1. SnPbTe2 (R-3m): r²SCAN average volume per atom 33.7 A^3/atom
2. In2Pd3Sr (P6/mmm): r²SCAN real dielectric function ε1(633 nm) -9.8, imaginary part of the dielectric function at 633 nm 13
3. tetragonal La2CoO4 (I4/mmm): r²SCAN bulk modulus K 157 GPa
4. Ir2MnHf (Fm-3m): r²SCAN density 16.2 g/cm3